Task: estimate the DFT-r2SCAN result for Mo at the Cr position (Mo_{Cr}) in As2 Ca1 Cr1 Ni1 [I4̄m2, #119] (1 of 5 replaced) (remark: doubtful).
Answer: unit-cell edge length a 3.892 angstrom, cell parameter along the c axis 12.20 angstrom, avg. dopant–NN distance (4 neighbors) 2.405 angstrom and relative change in volume per atom 1.064 %